Computed values

We ran r²SCAN + SOC on KAc(CN2)2 (I422) and found that its r2SCAN+SOC band gap is 3.76 eV.
When LaRuGe2 (R-3m) (keeping the LaNiGe2 lattice) is calculated with DFT-HSE06, the average DOS within approximately ±0.2 eV of the Fermi level is 0.426 states/eV per atom and the average vF is 5.630 10⁵ m/s.
We ran DFT-r2SCAN on Sc6Te2Se (C2/m) and found that its ΔEf is -1.02 eV atom⁻¹.
When TaMoRu3Ag3 (P-6m2) is calculated with DFT-PBEsol (remark: without LO-TO splitting), the highest Γ-point phonon frequency is 245 cm^-1.
When Ca2AgF6 (P-1) is calculated with DFT-r2SCAN, the shear modulus G is 32.3 GPa, the Young's modulus is 84.1 GPa, the Poisson's coefficient ν is 0.30, the theoretical density is 4.10 g/cm^3, the bulk modulus B is 68.9 GPa and the universal anisotropy index (5G_V/GR + KV/KR − 6) is 0.59.
We ran DFT-r2SCAN on Rb2BaTa2O7 (I4/mmm) and found that its ΔEf is -2.97 eV atom⁻¹.
When CsRbK2OBr2 (I4mm) is calculated with r²SCAN+rVV10, the average volume per atom is 33.4 Å³ per atom.
We ran DFT-r2SCAN on Sc2Zn5Sn (Cmcm) and found that its ε1 at 633 nm is -2.1 and its imaginary part of the dielectric constant at a wavelength of 633 nm is 18.
We ran DFT-r2SCAN on BaCe2MnN4 (Cmcm) and found that its ΔE_hull is 20 meV per atom, its E_coh per atom is 5.34 eV atom⁻¹ and its theoretical density is 6.68 g/cm^3.
When RbNbNiS3 (P2_1/m) is calculated with DFT-HSE06, the calculated energy gap is 0.00 eV.
We ran DFT-r2SCAN on YIn(PO4)2 (I-4m2) (at 600 K) and found that its 100 × F_cubic/F_harmonic at classical thermal displacements is 18, its percent of heat-carrying phonon scattering due to four-phonon processes is 14 and its percentage contribution of tunneling to thermal conductivity is 15.
When hole-type charge carriers in indium tribromide (C2/m) is calculated with r²SCAN + SOC, the (PF/τ)_max (300 K) is 17 ×10¹⁰ W/(m K² s), the (PF/τ)_max (600 K) is 24 ×10¹⁰ W/(m K² s) and the (PF/τ)_max (900 K) is 25 ×10¹⁰ W/(m K² s).